compound	space group	theory	theoretical band gap of the insulating spin channel [eV]
Rb2AlTe3O12	R-3m	r²SCAN	2.40
YMnSe3	Pnma	r²SCAN	0.50
K2IrTa3O12	R-3m	r²SCAN	1.14
Sr3Ca5Mn7FeO24	Cm	r2SCAN+U	1.14
EuNpO4	R-3m	r²SCAN	2.98